According to r²SCAN, against HSE06's band edges, Cu on Mg's site in MgBeSn2P4 (space group I-4) has a donor ionisation energy (E_C − E_D) of 1.71 eV, an acceptor energy level E_A measured from the top of the valence band of 0.57 eV, a trap depth of the deepest defect level, relative to the nearest band edge of 0.57 eV, a defect emission peak energy of 1.17 eV and a classical carrier capture barrier ΔE_b of 2.62 eV.

According to DFT (r2SCAN), Sr3Ce2NpN6 (space group C2/m, monoclinic) has a calculated band gap with SOC of 0.00 eV.

At the r²SCAN+U level, LuWO4 (space group P2/c, monoclinic) shows a thermal-conductivity-weighted median phonon mean free path Λ_50 at 300 K (Boltzmann transport, r2SCAN with Hubbard U) of 34.2 nm and a four-phonon contribution to the total scattering rate of heat-carrying phonons at 300 K (BTE, r2SCAN+U) of 4.6 %.

At the r²SCAN+rVV10 level, CaAgBiTe3 (space group P21/m, monoclinic) shows a mean Ag Bader volume of 21.0 Å³, a mean Ca Bader volume of 15.5 Å³, a mean Bi Bader volume of 25.5 Å³ and a mean Te Bader volume of 40.8 Å³.

At the r²SCAN with HSE06 band edges level, a Mg_i center in SrMg2N2 (space group P-3m1, trigonal) (in the growth that favours it most) (remark: further charges may be stable) shows a formation energy for E_F in the middle of the band gap of 2.15 eV.

According to r²SCAN with HSE06 band edges, Mg on Y's site in YSi3N5 (space group P212121) (remark: further charges may be stable) has an emission FWHM at 300 K for electron capture in charge state 0 of 0.64 eV.

According to r²SCAN+rVV10, InSbSe3 (space group Pnma, orthorhombic) has an energy above the convex hull of 0.0 meV/atom, a cohesive energy per atom of 3.20 eV atom⁻¹, a calculated density of 5.80 g/cm3 and an E_form (SOC) of -0.487 eV atom⁻¹. As measured, InSbSe3 (α, orthorhombic) has a density of 6.07 g/cm³.

According to OFR2, Y4IrTe3 (space group Cmmm, orthorhombic) (Cmmm order) has an average DOS within approximately ±0.4 eV of the Fermi level of 0.645 states/eV per atom.

At the r²SCAN+rVV10 level, CaBi5 (space group Cmmm, orthorhombic) shows an electronic density of states N(E_F) with SO coupling of 0.44 per eV per atom.

At the DFT (r2SCAN) level, Zn3GeTe2F6 (space group C2, monoclinic) shows an ion-clamped dielectric constant of 4.51, an ionic permittivity of 5.46, a refractive index of 2.12, a linear birefringence of 0.263, an electronic zero-frequency reflectivity R(0) of 0.130 and an α_el of 26.3 Å³ per formula unit.

At the DFT (r2SCAN) level, SrPd4In6 (space group I-42m, tetragonal) shows a reflectance dip wavelength of 700 nm and a reflectance at the dip of 55 %.

According to DFT (r2SCAN), Bi6TiV2O16 (space group C2, monoclinic) has an energy above the convex hull of 0.0 meV/atom, a cohesive energy per atom of 4.89 eV atom⁻¹, a calculated density of 7.58 g/cm3 and an E_form (SOC) of -1.849 eV atom⁻¹.

According to DFT (r2SCAN), orthorhombic Co2Si has an E_p,mid/E_p,max of the three principal plasma energies of 0.76, a planar-surface α_s of 42 %, a luminous transmittance in daylight (10 nm film) of 22.9 %, a localised surface plasmon Q factor (−ε_1/ε_2) for 555 nm light of 0.13, a power reflection coefficient at 555 nm of 56 % and a reflectance contrast between polarisations at 555 nm of 4 points.

According to DFT (r2SCAN), CaFe2O4-type SrY2O4 has an effective mass of electrons along the crystallographic b axis of 0.56 mₑ, an electron effective mass along c of 0.87 mₑ and an electron m* (∥ a) of 1.3 mₑ.

At the r²SCAN shifted to the HSE06 gap + SOC level, BiSeI (space group Pnma) shows a calculated onset–gap separation (E_onset − E_gap) of 0.04 eV, a direct optical absorption onset E_onset at 10 μm⁻¹ of 1.75 eV, a direct-transition absorption coefficient α(589 nm) of 20 per μm and a theoretical maximum power conversion efficiency of a 0.5 μm thick solar cell from direct absorption of 31.0 %.

According to HSE06 + SOC, ScSbSe3 (space group P21/m, monoclinic) has a S_undoped(600 K) with DOS scattering of 450 μV/K and a S_undoped(900 K) with DOS scattering of 294 μV/K.

At the DFT (r2SCAN) level, La2Pd3PtIn2 (space group P3m1) shows an unscreened free-carrier plasma energy ħω_p of 4.45 eV, a lowest of the three principal unscreened plasma energies of 3.02 eV, an energy of the lowest plasmon mode of 11.55 eV, a localised surface plasmon Q factor (−ε_1/ε_2) for 633 nm light of 0.54, an opaque-surface solar absorptance α_sol of 39 % and a light transmittance τ_v of a 10 nm layer of 48 %.

At the DFT (r2SCAN) level, MoPt2Ge2Si (space group Pmc21, orthorhombic) shows a reflectivity (450 nm) of 46 %, a reflectivity (550 nm) of 47 %, a reflectivity (633 nm) of 48 % and a reflectivity (650 nm) of 48 %.

At the DFT-PBEsol level, Cs2AuBr (space group R3m, rhombohedral) shows a K_0 of 11 GPa.

According to PET-OMAD-S (machine-learned potential), CdIn2SiAs4 (space group I-42m, tetragonal) has a K_0 of 58 GPa.

At the DFT (r2SCAN) level, InSn (space group P21/m, monoclinic) shows a cell volume per atom of 27.2 Å³ per atom.

At the r²SCAN+rVV10 level, Na2SnCl4 (space group Fmm2) shows a calculated density of 2.80 g/cm3 and a cohesive energy per atom of 3.28 eV atom⁻¹.

According to DFT (r2SCAN), TaIrGa (space group P-6m2, hexagonal) has a reflectivity (450 nm) of 59 %, a reflectivity (550 nm) of 48 %, a reflectivity (633 nm) of 43 % and a reflectivity (650 nm) of 43 %.

According to MACE-MPA-0 (machine-learned potential), Mg2YPt2 (space group I4/mmm, tetragonal) has a minimum optical phonon frequency ω_min at the Γ point (imaginary modes negative) of 76.07 cm^-1.